DFT results

lithium bismuth selenide (LiBiSe$_2$) in R$\bar{3}$m
functional: HSEsol
unit cell volume (hexagonal axes): 279.5 Å³
number of atoms in the cell: 12

Rb$_9$Cr$_2$P$_4$H$_5$ in C2/m
functional: r²SCAN+rVV10
unit cell volume: 1270 Å³
number of formula units Z: 2

Sr$_3$Zn$_4$Al$_2$ intermetallic in C2/m
functional: DFT-PBEsol
unit cell volume (Z = 2): 432.4 Å³

HgCdSTe in P3m1
functional: r²SCANh
unit cell volume: 120.3 Å³
number of formula units Z: 1

Zn2Ga2O5 in P63/mmc
functional: DFT-r2SCAN
unit cell volume (Z = 2): 195.8 Å³

hexagonal RbCrCl$_3$
functional: DFT-PBE
unit cell volume: 272.9 Å³
number of formula units Z: 2

sodium lithium indium selenide (NaLiIn$_2$Se$_4$) in I$\bar{4}$
functional: DFT-r2SCAN
unit cell volume: 457.6 Å³
number of formula units Z: 2

InAlPSb in Pmm2
functional: PET-OMat-S (machine-learned potential)
unit cell volume: 222.7 Å³
number of formula units Z: 2

Ba$_2$AlNbO$_6$ (barium aluminum niobate) in Fm$\bar{3}$m
functional: AM05
unit cell volume: 504.6 Å³
number of atoms in the cell: 40

HfSn$_2$S$_4$Se$_2$ in C2/m
functional: PET-MAD-S 1.6+D3(BJ) (machine-learned potential)
unit cell volume (18 atoms): 430.7 Å³

LiTaRhTl intermetallic in F$\bar{4}$3m
functional: BLYP
unit cell volume (Z = 4): 272.9 Å³

Ga$_2$AlB$_2$P$_5$ in R3m
functional: PET-MAD-S 1.6 (machine-learned potential)
unit cell volume (hexagonal axes, Z = 6): 1001 Å³

Si (silicon) in Ia$\bar{3}$
functional: GAM
unit cell volume (16 atoms): 286.9 Å³

Ba2ZrS4 in I4/mmm
functional: DFT-r2SCAN
unit cell volume: 394.7 Å³
number of atoms in the cell: 14

Hg$_2$SiTe$_4$ in C2
functional: PET-MAD-S 1.6 (machine-learned potential)
unit cell volume: 459.8 Å³
number of atoms in the cell: 14
volume per atom: 32.85 Å³

NbSiCSn in P3m1
functional: DFT-PBEsol
unit cell volume (Z = 2): 147.9 Å³

potassium silver fluoride (KAg$_2$F$_3$) in Cmc2$_1$
functional: DFT-r2SCAN
unit cell volume: 379.0 Å³
number of formula units Z: 4
volume per atom: 15.79 Å³

Al$_5$InSbAs$_5$ in Cm
functional: DFT-HSE06
unit cell volume: 612.3 Å³
number of atoms in the cell: 24

MnIr in I41/amd
functional: DFT-r2SCAN
unit cell volume: 110.1 Å³
number of formula units Z: 4

WO$_3$ (tungsten trioxide) in Pbcn
functional: MACE-MPA-0 (machine-learned potential)
unit cell volume: 461.0 Å³
number of formula units Z: 8
volume per atom: 14.40 Å³

RhSF in P2/m
functional: DFT-r2SCAN
unit cell volume (6 atoms): 99.06 Å³
volume per atom: 16.51 Å³

barium nickel ruthenium telluride (Ba$_2$NiRuTe$_6$) in P2$_1$/m
functional: DFT-r2SCAN
unit cell volume (Z = 2): 610.4 Å³

ZnAl2SnAs4 in I-4
functional: r²SCAN+rVV10
unit cell volume: 380.5 Å³
number of atoms in the cell: 16
volume per atom: 23.78 Å³

cesium mercury phosphide (Cs$_4$HgP$_2$) in R$\bar{3}$m
functional: DFT-r2SCAN
unit cell volume (hexagonal axes): 950.5 Å³
number of formula units Z: 3